Calculated properties

PbCrF6 (space group R-3m) was studied in r2SCAN, where its unit cell volume (hexagonal axes) equals 305.9 Å³, its number of atoms in the cell equals 24 and its volume per atom equals 12.74 Å³.
orthorhombic W₂MoSi₆ (space group C222) was studied in r²SCAN+D3(BJ)-ATM, where its cell volume equals 237.7 Å³ and its number of formula units Z equals 2.
orthorhombic ZrCoZn (space group Cmcm) was studied in LDA, where its conventional cell volume equals 173.5 Å³ and its number of atoms in the cell equals 12.
Within r2SCAN, rhombohedral MgSc₂MoO₆ (space group R3) is found to have a conventional cell volume (hexagonal axes, 30 atoms) of 338.7 Å³.
monoclinic C₂H₆N₄S₂ (space group P2₁/c) was studied in r²SCAN+D3(BJ), where its cell volume V (28 atoms) equals 294.6 Å³.
cubic Mo₂Co (space group Fm3̄m) was studied in AM05, where its unit-cell volume (Z = 4) equals 180.8 Å³ and its volume per atom equals 15.07 Å³.
Within PET-OMat-S (machine-learned potential), CdAs2 (space group I4122) is found to have a cell volume (12 atoms) of 319.6 Å³.
monoclinic Fe₂Pd₈Sb (space group C2/m) was studied in r2SCAN, where its cell volume equals 331.7 Å³ and its number of atoms in the cell equals 22.
trigonal K₂PtC₂ (space group P3̄m1) was studied in r2SCAN, where its unit cell volume (5 atoms) equals 118.6 Å³.
cubic Ir₂₁B₆Sn₂ (space group Fm3̄m) was studied in PET-MAD-S 1.6 (machine-learned potential), where its volume of the unit cell (Z = 4) equals 1514 Å³.
Within HISS+SOC, Au2HgSiS4 (space group I-42m) is found to have a unit-cell volume of 345.3 Å³ and a number of atoms in the cell of 16.
monoclinic CsCo₃O₆ (space group C2/m) was studied in r²SCAN+U, where its cell volume (20 atoms) equals 289.8 Å³.
HoVO4 (space group I41/amd) was studied in PBE, where its volume of the unit cell (24 atoms) equals 322.6 Å³.
Within r2SCAN, ZnAl2Se4 (space group Imma) is found to have a cell volume V (28 atoms) of 578.5 Å³.
Within r2SCAN, Y2MnSi2 (space group C2/m) is found to have a unit cell volume of 404.0 Å³ and a number of formula units Z of 4.
HfTi3O8 (space group P2) was studied in HSE06, where its unit-cell volume equals 127.7 Å³ and its number of atoms in the cell equals 12.